Q: What does DFT-PBEsol give for Ba2Sr2CuAgSb2 (P-4m2)?
A: The unit-cell volume (8 atoms) is 254.1 Å³.

Q: What does PET-OMat-S (machine-learned potential) give for Ga4Se2TeS3 (P1)?
A: The unit-cell volume is 257.8 Å³, the number of formula units Z is 1 and the volume per atom is 25.78 Å³.

Task: estimate the DFT-r2SCAN result for Ba2Sr3P3H (P63cm).
Answer: unit-cell volume (Z = 2) 515.2 Å³

Task: estimate the r²SCAN+rVV10 result for Y3GaTe2 (C2/m).
Answer: unit-cell volume 677.0 Å³, number of formula units Z 4 and volume per atom 28.21 Å³